BaFe2(PO4)2 in No. 1 by r²SCAN+U → nearest neighbours (P–O) 1.51 Å, nearest neighbours (Fe–O) 2.06 Å, nearest neighbours (Ba–O) 2.86 Å
Ga2(SeO3)3 in No. 176 by r2SCAN → hole mass (in the ab plane) 20 m_e, hole mass (along c) 6.8 m_e
InCrAsO6 in No. 102 by r²SCAN+U → log moment slope with log volume 1.09, hydrostatic bulk modulus 222 GPa
HgHfCl6 in R-3, +3% uniaxial strain along [0001] by r²SCAN+D3(BJ)-ATM → static permittivity 19.9
NdZn11 in I41/amd by r2SCAN → elastic constant (C11) 176 GPa, elastic constant (C12) 58.1 GPa, elastic constant (C13) 49.2 GPa, elastic constant (C33) 189 GPa, elastic constant (C44) 53.9 GPa, elastic constant (C66) 54.4 GPa
Ag5SnSe5 in No. 12 by r2SCAN → interband ε2 (0.5 eV) 21, interband ε2 (0.75 eV) 11, interband ε2 (1 eV) 8.3, interband ε2 (1.25 eV) 8.7, interband ε2 (1.5 eV) 8.5, interband ε2 (2 eV) 6.3
Cs2GeBr2Cl4 in No. 139 by r²SCAN+rVV10 → electron mass (in the ab plane) 0.61 m_e, electron mass (along c) 0.45 m_e
Ta5Cu in No. 12 by r2SCAN → unscreened plasma energy of free electrons 4.77 eV, least unscreened plasma energy over polarisations 3.56 eV, lowest plasmon 21.04 eV, plasmonic quality −ε1/ε2 at 633 nm 0.31, sunlight absorbed by an opaque piece 35 %, daylight through a 10 nm film 19 %